Simulation summary

According to DFT-r2SCAN, MgPdF₆ (space group P-31c, no. 163) has a nearest neighbours (Pd–F) of 1.92 Å and a nearest neighbours (Mg–F) of 2.00 Å.
At the r2SCAN+U level, K₂Cu₃PdF₁₂ (space group C2, no. 5) shows a nearest neighbours (Cu–F) of 1.89 Å, a nearest neighbours (Pd–F) of 1.92 Å and a nearest neighbours (K–F) of 2.74 Å.
According to r2SCAN+U, RbUCl₆ (space group R-3m, no. 166) has a nearest neighbours (U–Cl) of 2.53 Å and a nearest neighbours (Rb–Cl) of 3.68 Å.
At the DFT-r2SCAN level, LaSe2F (space group P-1) shows a nearest neighbours (La–F) of 2.39 Å and a nearest neighbours (Se–Se) of 2.40 Å.
At the DFT-r2SCAN level, Na₄NiMn₃S₈ (space group R-3m, no. 166) shows a nearest neighbours (Mn–S) of 2.42 Å, a nearest neighbours (Ni–S) of 2.45 Å and a nearest neighbours (Na–S) of 2.78 Å.
At the r2SCAN+rVV10 level, TlYMnSe₃ (space group Cmcm, no. 63) shows a nearest neighbours (Mn–Se) of 2.48 Å, a nearest neighbours (Y–Se) of 2.87 Å and a nearest neighbours (Tl–Se) of 3.34 Å.
According to DFT-r2SCAN, Sc₆In₂C (space group Fm-3m, no. 225) has a nearest neighbours (Sc–C) of 2.22 Å and a nearest neighbours (Sc–In) of 3.21 Å.
At the r2SCAN+U level, K₂TlNpBr₆ (space group P2₁/c, no. 14) shows a nearest neighbours (Np–Br) of 2.90 Å, a nearest neighbours (Tl–Br) of 3.26 Å and a nearest neighbours (K–Br) of 3.29 Å.